With PBEsol, we obtain for ZrNb₂C₃ [P3̄m1, #164] a unit-cell volume of 69.15 Å³ and a number of atoms in the cell of 6.
With r2SCAN, we obtain for SnC5Si2 [Amm2] a unit cell volume (16 atoms) of 206.5 Å³.
Calculations on Ga₃IO₈ [Cmmm, #65] with optB86b-vdW yield a cell volume V (Z = 2) of 255.1 Å³.
Calculations on Zr₂TaNbGe₂ [P4̄m2, #115] with revTPSS yield a unit-cell volume of 110.6 Å³ and a number of formula units Z of 1.
With r2SCAN, we obtain for V7Cu [I4/mmm] a cell volume V (Z = 2) of 209.4 Å³ and a volume per atom of 13.09 Å³.
With PBEsol, we obtain for KNa₃In₂Al₂ [P4̄m2, #115] a unit cell volume of 192.1 Å³ and a number of atoms in the cell of 8.
With HSE06+D3, we obtain for C₆H₁₁NSe₅ [P1, #1] a unit cell volume of 303.0 Å³, a number of formula units Z of 1 and a volume per atom of 13.17 Å³.
With r²SCAN+rVV10, we obtain for Cs₂KAu₃Sb₂ [R3̄m, #166] a conventional cell volume (hexagonal axes, 24 atoms) of 838.1 Å³ and a volume per atom of 34.92 Å³.
With HSE06+D3, we obtain for Ca₂VI₆ [P3̄1m, #162] a cell volume (9 atoms) of 354.0 Å³.
With r2SCAN, we obtain for V₅GeB₂ [I4/mcm, #140] a unit-cell volume (Z = 4) of 362.2 Å³.
Calculations on BaCuSeF [P4/nmm, #129] with r²SCAN+D3(BJ) yield a volume of the conventional unit cell of 160.3 Å³, a number of formula units Z of 2 and a volume per atom of 20.03 Å³.
Calculations on sapphire (aluminum(III) oxide) with PBE yield a volume of the conventional unit cell (hexagonal axes, 30 atoms) of 262.8 Å³.